DFT results

Sc-Zn-Al compound ScZnAl [Immm]; r²SCAN; average volume of scandium atoms by Bader partitioning: 12.1 Å^3; average volume of zinc atoms by Bader partitioning: 22.4 Å^3; average volume of aluminum atoms by Bader partitioning: 18.6 Å^3